Calculated properties

TiS3 (titanium trisulfide) in P2_1/m, #11, p-type conduction | HSE06 with spin–orbit coupling | Seebeck coefficient at 900 K and a carrier concentration of 1e+18 cm⁻³ 610 uV/K | Seebeck coefficient at 900 K and a carrier concentration of 1e+19 cm⁻³ 455 uV/K | Seebeck coefficient at 900 K and a carrier concentration of 1e+20 cm⁻³ 262 uV/K | Seebeck coefficient at 900 K and a carrier concentration of 1e+21 cm⁻³ 117 uV/K
PdK4P2S8 in P-1, #2, n-type carriers | HSE06 with spin–orbit coupling | Seebeck coefficient at 900 K and a carrier concentration of 1e+18 cm⁻³ -713 uV/K | Seebeck coefficient at 900 K and a carrier concentration of 1e+19 cm⁻³ -515 uV/K | Seebeck coefficient at 900 K and a carrier concentration of 1e+20 cm⁻³ -316 uV/K | Seebeck coefficient at 900 K and a carrier concentration of 1e+21 cm⁻³ -107 uV/K
LiZnPO4 (lithium zinc phosphate) in Pna2_1, #33, n-type carriers | r²SCAN with spin–orbit coupling | Seebeck coefficient at 900 K and a carrier concentration of 1e+18 cm⁻³ -557 uV/K | Seebeck coefficient at 900 K and a carrier concentration of 1e+19 cm⁻³ -360 uV/K | Seebeck coefficient at 900 K and a carrier concentration of 1e+20 cm⁻³ -175 uV/K
HgMgTe2 in R3m, #160, n-type carriers | r²SCAN with spin–orbit coupling (remark: The undoped crystal's own electrons and holes change the coefficient by 10 μV/K or more up to 10¹⁸ per cm³ at 900 K, and the second set's often at heavier doping and lower temperature too. Those values hang on the gap, and on giving electrons and holes the same relaxation time. r2SCAN usually makes a gap too narrow. HSE06 gives these bands a gap of 0.74 eV) | Seebeck coefficient at 900 K and a carrier concentration of 1e+18 cm⁻³ -220 uV/K | Seebeck coefficient at 900 K and a carrier concentration of 1e+19 cm⁻³ -148 uV/K
NaZnSiO4H in P2_12_12_1, #19, n-type carriers | HSE06 with spin–orbit coupling | Seebeck coefficient at 900 K and a carrier concentration of 1e+18 cm⁻³ -535 uV/K | Seebeck coefficient at 900 K and a carrier concentration of 1e+19 cm⁻³ -339 uV/K | Seebeck coefficient at 900 K and a carrier concentration of 1e+20 cm⁻³ -156 uV/K
AuTe2Cl in Cmcm, holes | HSE06 with spin–orbit coupling | Seebeck coefficient at 900 K and a carrier concentration of 1e+19 cm⁻³ 5 uV/K | Seebeck coefficient at 900 K and a carrier concentration of 1e+20 cm⁻³ 27 uV/K
GaBaSbO5 in C2/c, #15, p-type conduction | r²SCAN with spin–orbit coupling | Seebeck coefficient at 900 K and a carrier concentration of 1e+18 cm⁻³ 816 uV/K | Seebeck coefficient at 900 K and a carrier concentration of 1e+19 cm⁻³ 618 uV/K | Seebeck coefficient at 900 K and a carrier concentration of 1e+20 cm⁻³ 420 uV/K | Seebeck coefficient at 900 K and a carrier concentration of 1e+21 cm⁻³ 223 uV/K
La4Te3S4 in C2/m, electrons | r²SCAN with spin–orbit coupling | Seebeck coefficient at 900 K and a carrier concentration of 1e+18 cm⁻³ -720 uV/K | Seebeck coefficient at 900 K and a carrier concentration of 1e+19 cm⁻³ -521 uV/K | Seebeck coefficient at 900 K and a carrier concentration of 1e+20 cm⁻³ -322 uV/K | Seebeck coefficient at 900 K and a carrier concentration of 1e+21 cm⁻³ -116 uV/K
HfSrF6 in P2_1/c, #14, p-type conduction | HSE06 with spin–orbit coupling (remark: The holes are so heavy that they may hop rather than move in bands, which the calculation assumes) | Seebeck coefficient at 900 K and a carrier concentration of 1e+18 cm⁻³ 915 uV/K | Seebeck coefficient at 900 K and a carrier concentration of 1e+19 cm⁻³ 716 uV/K | Seebeck coefficient at 900 K and a carrier concentration of 1e+20 cm⁻³ 518 uV/K | Seebeck coefficient at 900 K and a carrier concentration of 1e+21 cm⁻³ 319 uV/K
Al12CaSi4O27 in P-3, #147, p-type conduction | HSE06 with spin–orbit coupling (remark: The holes are so heavy that they may hop rather than move in bands, which the calculation assumes) | Seebeck coefficient at 900 K and a carrier concentration of 1e+18 cm⁻³ 881 uV/K | Seebeck coefficient at 900 K and a carrier concentration of 1e+19 cm⁻³ 682 uV/K | Seebeck coefficient at 900 K and a carrier concentration of 1e+20 cm⁻³ 484 uV/K | Seebeck coefficient at 900 K and a carrier concentration of 1e+21 cm⁻³ 286 uV/K
Bi2Ba5OSe in P4/mmm, #123, p-type conduction | r²SCAN with spin–orbit coupling (remark: The undoped crystal's own electrons and holes change the coefficient by 10 μV/K or more up to 10¹⁸ per cm³ at 600 K and up to 10¹⁹ at 900 K, and the second set's often at heavier doping and lower temperature too. Those values hang on the gap, and on giving electrons and holes the same relaxation time. r2SCAN usually makes a gap too narrow. HSE06 gives these bands a gap of 0.44 eV) | Seebeck coefficient at 900 K and a carrier concentration of 1e+18 cm⁻³ 89 uV/K | Seebeck coefficient at 900 K and a carrier concentration of 1e+19 cm⁻³ 202 uV/K | Seebeck coefficient at 900 K and a carrier concentration of 1e+20 cm⁻³ 104 uV/K
TiAl3-type Ga3Nb, n-type carriers | HSE06 with spin–orbit coupling | Seebeck coefficient at 900 K and a carrier concentration of 1e+18 cm⁻³ 6 uV/K | Seebeck coefficient at 900 K and a carrier concentration of 1e+19 cm⁻³ 6 uV/K | Seebeck coefficient at 900 K and a carrier concentration of 1e+20 cm⁻³ 4 uV/K | Seebeck coefficient at 900 K and a carrier concentration of 1e+21 cm⁻³ -10 uV/K
scheelite-type silver pertechnetate, p-type conduction | r²SCAN with spin–orbit coupling | Seebeck coefficient at 900 K and a carrier concentration of 1e+18 cm⁻³ 849 uV/K | Seebeck coefficient at 900 K and a carrier concentration of 1e+19 cm⁻³ 660 uV/K | Seebeck coefficient at 900 K and a carrier concentration of 1e+20 cm⁻³ 462 uV/K | Seebeck coefficient at 900 K and a carrier concentration of 1e+21 cm⁻³ 263 uV/K
PtSnTe in Pca21, electrons | r²SCAN with spin–orbit coupling (remark: The undoped crystal's own electrons and holes change the coefficient by 10 μV/K or more up to 10¹⁹ per cm³ at 300 K, up to 10²⁰ at 600 K and up to 10²⁰ at 900 K, and the second set's often at heavier doping and lower temperature too. Those values, of which some even have their sign reversed, hang on the gap, and on giving electrons and holes the same relaxation time. r2SCAN usually makes a gap too narrow. HSE06 gives these bands a gap of 0.17 eV) | Seebeck coefficient at 900 K and a carrier concentration of 1e+18 cm⁻³ 45 uV/K | Seebeck coefficient at 900 K and a carrier concentration of 1e+19 cm⁻³ 32 uV/K | Seebeck coefficient at 900 K and a carrier concentration of 1e+20 cm⁻³ -84 uV/K | Seebeck coefficient at 900 K and a carrier concentration of 1e+21 cm⁻³ -98 uV/K
HfIn3Y3Se8 in R-3m, #166, n-type carriers | HSE06 with spin–orbit coupling | Seebeck coefficient at 900 K and a carrier concentration of 1e+18 cm⁻³ -16 uV/K | Seebeck coefficient at 900 K and a carrier concentration of 1e+19 cm⁻³ -380 uV/K | Seebeck coefficient at 900 K and a carrier concentration of 1e+20 cm⁻³ -216 uV/K | Seebeck coefficient at 900 K and a carrier concentration of 1e+21 cm⁻³ -79 uV/K
GaInAg2Te2Se2 in C2, #5, n-type carriers | r²SCAN with spin–orbit coupling (remark: The undoped crystal's own electrons and holes change the coefficient by 10 μV/K or more up to 10¹⁸ per cm³ at 900 K, and the second set's often at heavier doping and lower temperature too. Those values hang on the gap, and on giving electrons and holes the same relaxation time. r2SCAN usually makes a gap too narrow. HSE06 gives these bands a gap of 0.99 eV) | Seebeck coefficient at 900 K and a carrier concentration of 1e+18 cm⁻³ -277 uV/K | Seebeck coefficient at 900 K and a carrier concentration of 1e+19 cm⁻³ -162 uV/K | Seebeck coefficient at 900 K and a carrier concentration of 1e+20 cm⁻³ -70 uV/K
Zn3MgSe4 in I-42m, #121, p-type conduction | HSE06 with spin–orbit coupling | Seebeck coefficient at 900 K and a carrier concentration of 1e+18 cm⁻³ 686 uV/K | Seebeck coefficient at 900 K and a carrier concentration of 1e+19 cm⁻³ 488 uV/K | Seebeck coefficient at 900 K and a carrier concentration of 1e+20 cm⁻³ 295 uV/K | Seebeck coefficient at 900 K and a carrier concentration of 1e+21 cm⁻³ 134 uV/K
C10H24BrN2NaO5 in C2, #5, n-type carriers | HSE06 with spin–orbit coupling | Seebeck coefficient at 900 K and a carrier concentration of 1e+18 cm⁻³ -742 uV/K | Seebeck coefficient at 900 K and a carrier concentration of 1e+19 cm⁻³ -544 uV/K | Seebeck coefficient at 900 K and a carrier concentration of 1e+20 cm⁻³ -348 uV/K | Seebeck coefficient at 900 K and a carrier concentration of 1e+21 cm⁻³ -166 uV/K
GaY3C in Pm-3m, #221, n-type carriers | r²SCAN with spin–orbit coupling (remark: The undoped crystal's own electrons and holes change the coefficient by 10 μV/K or more up to 10²⁰ per cm³ at 300 K, up to 10²⁰ at 600 K and up to 10²¹ at 900 K, and the second set's often at heavier doping and lower temperature too. Those values hang on the overlap, and on giving electrons and holes the same relaxation time. r2SCAN can close a real gap. HSE06 gives these bands no gap) | Seebeck coefficient at 900 K and a carrier concentration of 1e+18 cm⁻³ -17 uV/K | Seebeck coefficient at 900 K and a carrier concentration of 1e+19 cm⁻³ -19 uV/K | Seebeck coefficient at 900 K and a carrier concentration of 1e+20 cm⁻³ -38 uV/K | Seebeck coefficient at 900 K and a carrier concentration of 1e+21 cm⁻³ -93 uV/K
SrZrAs2O8 in C2/m, #12, p-type conduction | r²SCAN with spin–orbit coupling | Seebeck coefficient at 900 K and a carrier concentration of 1e+18 cm⁻³ 824 uV/K | Seebeck coefficient at 900 K and a carrier concentration of 1e+19 cm⁻³ 625 uV/K | Seebeck coefficient at 900 K and a carrier concentration of 1e+20 cm⁻³ 427 uV/K | Seebeck coefficient at 900 K and a carrier concentration of 1e+21 cm⁻³ 226 uV/K
MgB2O4 (magnesium metaborate) in C2/c, #15, p-type conduction | HSE06 with spin–orbit coupling | Seebeck coefficient at 900 K and a carrier concentration of 1e+18 cm⁻³ 865 uV/K | Seebeck coefficient at 900 K and a carrier concentration of 1e+19 cm⁻³ 666 uV/K | Seebeck coefficient at 900 K and a carrier concentration of 1e+20 cm⁻³ 468 uV/K | Seebeck coefficient at 900 K and a carrier concentration of 1e+21 cm⁻³ 269 uV/K
orthorhombic lithium tetrahydroborate, p-type conduction | r²SCAN with spin–orbit coupling | Seebeck coefficient at 900 K and a carrier concentration of 1e+18 cm⁻³ 871 uV/K | Seebeck coefficient at 900 K and a carrier concentration of 1e+19 cm⁻³ 673 uV/K | Seebeck coefficient at 900 K and a carrier concentration of 1e+20 cm⁻³ 475 uV/K | Seebeck coefficient at 900 K and a carrier concentration of 1e+21 cm⁻³ 282 uV/K
V2SrO2F8 in C2/m, #12, p-type conduction | HSE06 with spin–orbit coupling (remark: The holes are so heavy that they may hop rather than move in bands, which the calculation assumes) | Seebeck coefficient at 900 K and a carrier concentration of 1e+18 cm⁻³ 875 uV/K | Seebeck coefficient at 900 K and a carrier concentration of 1e+19 cm⁻³ 677 uV/K | Seebeck coefficient at 900 K and a carrier concentration of 1e+20 cm⁻³ 478 uV/K | Seebeck coefficient at 900 K and a carrier concentration of 1e+21 cm⁻³ 278 uV/K
BaSr2As2O8 in R-3m, #166, n-type carriers | r²SCAN with spin–orbit coupling | Seebeck coefficient at 900 K and a carrier concentration of 1e+18 cm⁻³ -528 uV/K | Seebeck coefficient at 900 K and a carrier concentration of 1e+19 cm⁻³ -331 uV/K | Seebeck coefficient at 900 K and a carrier concentration of 1e+20 cm⁻³ -151 uV/K
KB21H18 in C2, #5, n-type carriers | r²SCAN with spin–orbit coupling | Seebeck coefficient at 900 K and a carrier concentration of 1e+18 cm⁻³ -761 uV/K | Seebeck coefficient at 900 K and a carrier concentration of 1e+19 cm⁻³ -563 uV/K | Seebeck coefficient at 900 K and a carrier concentration of 1e+20 cm⁻³ -364 uV/K | Seebeck coefficient at 900 K and a carrier concentration of 1e+21 cm⁻³ -163 uV/K
ferroelectric strontium bismuth niobate, n-type carriers | r²SCAN with spin–orbit coupling | Seebeck coefficient at 900 K and a carrier concentration of 1e+18 cm⁻³ -676 uV/K | Seebeck coefficient at 900 K and a carrier concentration of 1e+19 cm⁻³ -478 uV/K | Seebeck coefficient at 900 K and a carrier concentration of 1e+20 cm⁻³ -280 uV/K | Seebeck coefficient at 900 K and a carrier concentration of 1e+21 cm⁻³ -98 uV/K
Zn2NBr in Pna2_1, #33, n-type carriers | r²SCAN with spin–orbit coupling | Seebeck coefficient at 900 K and a carrier concentration of 1e+18 cm⁻³ -454 uV/K | Seebeck coefficient at 900 K and a carrier concentration of 1e+19 cm⁻³ -261 uV/K | Seebeck coefficient at 900 K and a carrier concentration of 1e+20 cm⁻³ -100 uV/K
CuBi3S5 in C2/m, #12, p-type conduction | r²SCAN with spin–orbit coupling (remark: The undoped crystal's own electrons and holes change the coefficient by 10 μV/K or more up to 10¹⁹ per cm³ at 300 K, up to 10²⁰ at 600 K and up to 10²⁰ at 900 K, and the second set's often at heavier doping and lower temperature too. Those values, of which some even have their sign reversed, hang on the gap, and on giving electrons and holes the same relaxation time. r2SCAN usually makes a gap too narrow. HSE06 gives these bands a gap of 0.38 eV) | Seebeck coefficient at 900 K and a carrier concentration of 1e+18 cm⁻³ -2 uV/K | Seebeck coefficient at 900 K and a carrier concentration of 1e+19 cm⁻³ 7 uV/K | Seebeck coefficient at 900 K and a carrier concentration of 1e+20 cm⁻³ 88 uV/K | Seebeck coefficient at 900 K and a carrier concentration of 1e+21 cm⁻³ 118 uV/K
K2H7P3O9 in P-1, #2, p-type conduction | HSE06 with spin–orbit coupling (remark: The holes are so heavy that they may hop rather than move in bands, which the calculation assumes) | Seebeck coefficient at 900 K and a carrier concentration of 1e+18 cm⁻³ 815 uV/K | Seebeck coefficient at 900 K and a carrier concentration of 1e+19 cm⁻³ 616 uV/K | Seebeck coefficient at 900 K and a carrier concentration of 1e+20 cm⁻³ 418 uV/K | Seebeck coefficient at 900 K and a carrier concentration of 1e+21 cm⁻³ 218 uV/K
CuBO2 in I-42d, #122, p-type conduction | r²SCAN with spin–orbit coupling (remark: The undoped crystal's own electrons and holes change the coefficient by 10 μV/K or more up to 10¹⁹ per cm³ at 900 K, and the second set's often at heavier doping and lower temperature too. Those values, of which some even have their sign reversed, hang on the gap, and on giving electrons and holes the same relaxation time. r2SCAN usually makes a gap too narrow. HSE06 gives these bands a gap of 2.85 eV; The holes are so heavy that they may hop rather than move in bands, which the calculation assumes) | Seebeck coefficient at 900 K and a carrier concentration of 1e+18 cm⁻³ -517 uV/K | Seebeck coefficient at 900 K and a carrier concentration of 1e+19 cm⁻³ 496 uV/K | Seebeck coefficient at 900 K and a carrier concentration of 1e+20 cm⁻³ 528 uV/K | Seebeck coefficient at 900 K and a carrier concentration of 1e+21 cm⁻³ 332 uV/K
tetragonal BiOI in P4/nmm, electrons | HSE06 with spin–orbit coupling | Seebeck coefficient at 900 K and a carrier concentration of 1e+18 cm⁻³ -554 uV/K | Seebeck coefficient at 900 K and a carrier concentration of 1e+19 cm⁻³ -356 uV/K | Seebeck coefficient at 900 K and a carrier concentration of 1e+20 cm⁻³ -165 uV/K | Seebeck coefficient at 900 K and a carrier concentration of 1e+21 cm⁻³ -74 uV/K
Ga2Ge2O7 in C2/m, #12, p-type conduction | HSE06 with spin–orbit coupling | Seebeck coefficient at 900 K and a carrier concentration of 1e+18 cm⁻³ 854 uV/K | Seebeck coefficient at 900 K and a carrier concentration of 1e+19 cm⁻³ 656 uV/K | Seebeck coefficient at 900 K and a carrier concentration of 1e+20 cm⁻³ 458 uV/K | Seebeck coefficient at 900 K and a carrier concentration of 1e+21 cm⁻³ 262 uV/K